DFT results

YTaPd$_6$ (P4/mmm) by r²SCAN → reflectance at 450 nm 59 %, reflectance at 550 nm 62 %, reflectance at 633 nm 59 %, reflectance at 650 nm 59 %
Rh2PdSn (P4/mmm) by r²SCAN → reflectance at 450 nm 55 %, reflectance at 550 nm 61 %, reflectance at 633 nm 64 %, reflectance at 650 nm 64 %